{"formula": "ordered TaSe0.25S1.75", "sg": "No. 160", "xc": "DFT (LDA)", "remark": "doubtful: it includes the strain energy of another functional's geometry", "energy of mixing ΔE_mix (reference states: TaSe2 and TaS2, both in space group R-3m) [meV atom⁻¹]": -0.034}